{"formula": "Mn2CrSbO6", "sg": "No. 146", "xc": "r2SCAN+U", "total spin moment [μB per formula unit]": 0.00}
{"formula": "RuO3", "sg": "No. 182", "xc": "r²SCAN", "total spin moment [μB per formula unit]": 0.00}